{"compound": "AcCuZnP2", "space_group": "P3m1", "method": "r2SCAN shifted to the HSE06 gap", "refractive index at 589 nm (across c)": 4.35, "refractive index at 589 nm (along c)": 4.55}
{"compound": "sodium zinc fluoride Na₂Zn₃F₈", "space_group": "No. 12", "method": "r2SCAN shifted to the HSE06 gap", "refractive index at 589 nm (nearly perpendicular to the bc plane)": 1.41, "refractive index at 589 nm (at 4° from c)": 1.42, "refractive index at 589 nm (along b)": 1.43}
{"compound": "ZnMoO4", "space_group": "C2/c", "method": "r2SCAN+rVV10 shifted to the HSE06 gap", "refractive index at 589 nm (along b)": 2.14, "refractive index at 589 nm (at 52° from c)": 2.35, "refractive index at 589 nm (at 11° from a)": 2.48}
{"compound": "Na₄MgGe₂Se₆", "space_group": "No. 5", "method": "r2SCAN shifted to the HSE06 gap", "refractive index at 589 nm (at 31° from a)": 2.40, "refractive index at 589 nm (at 14° from c)": 2.46, "refractive index at 589 nm (along b)": 2.53}
{"compound": "CsKNa2Te2", "space_group": "P4mm", "method": "r2SCAN+rVV10 shifted to the HSE06 gap", "refractive index at 589 nm (across c)": 2.18, "refractive index at 589 nm (along c)": 2.20}
{"compound": "Na-Sn compound NaSn", "space_group": "No. 142", "method": "r2SCAN shifted to the HSE06 gap", "refractive index at 589 nm (across c)": 3.19, "refractive index at 589 nm (along c)": 2.67}
{"compound": "sodium nickel ruthenium oxide NaNi₂RuO₆", "space_group": "No. 146", "method": "r2SCAN+U shifted to the HSE06 gap", "refractive index at 589 nm (across c)": 4.25, "refractive index at 589 nm (along c)": 3.68}
{"compound": "yttrium silver tin sulfide Y₃AgSnS₇", "space_group": "No. 173", "method": "r2SCAN shifted to the HSE06 gap", "refractive index at 589 nm (across c)": 2.78, "refractive index at 589 nm (along c)": 2.86}
{"compound": "potassium sodium lead chloride KNaPb₂Cl₆", "space_group": "No. 146", "method": "r2SCAN shifted to the HSE06 gap + spin-orbit coupling", "refractive index at 589 nm (across c)": 1.99, "refractive index at 589 nm (along c)": 1.97}
{"compound": "cesium cobalt oxide Cs₂CoO₃", "space_group": "No. 64", "method": "r2SCAN+U shifted to the HSE06 gap", "refractive index at 589 nm (along a)": 2.03, "refractive index at 589 nm (along b)": 2.04, "refractive index at 589 nm (along c)": 2.05}
{"compound": "CuAu-I ordered InGaAs₂", "method": "r2SCAN+rVV10 shifted to the HSE06 gap", "refractive index at 589 nm (across c)": 3.86, "refractive index at 589 nm (along c)": 3.89}
{"compound": "InAlS2", "space_group": "C2/c", "method": "r2SCAN+rVV10 shifted to the HSE06 gap", "refractive index at 589 nm (along c)": 2.62, "refractive index at 589 nm (perpendicular to the bc plane)": 2.80, "refractive index at 589 nm (along b)": 2.90}
{"compound": "MnP₃O₉ (manganese(III) metaphosphate)", "space_group": "No. 56", "method": "r2SCAN+U shifted to the HSE06 gap", "refractive index at 589 nm (along a)": 1.63, "refractive index at 589 nm (along b)": 1.70, "refractive index at 589 nm (along c)": 1.72}
{"compound": "WZ indium arsenide", "method": "r2SCAN+rVV10 shifted to the HSE06 gap", "refractive index at 589 nm (across c)": 3.62, "refractive index at 589 nm (along c)": 3.59, "lab value": "InAs (F-43m): refractive index = 3.5 (approximate); InAs (phase not stated): refractive index = 3.42 (below the gap)"}
{"compound": "strontium manganese oxide SrMn₃O₆", "space_group": "No. 9", "method": "r2SCAN+U shifted to the HSE06 gap", "refractive index at 589 nm (along b)": 2.33, "refractive index at 589 nm (at 37° from c)": 2.59, "refractive index at 589 nm (at 34° from a)": 2.88}
{"compound": "YbTaO₄ (ytterbium tantalate)", "space_group": "No. 15", "method": "r2SCAN shifted to the HSE06 gap", "refractive index at 589 nm (at 58° from a)": 1.94, "refractive index at 589 nm (along b)": 1.95, "refractive index at 589 nm (at 17° from c)": 2.01}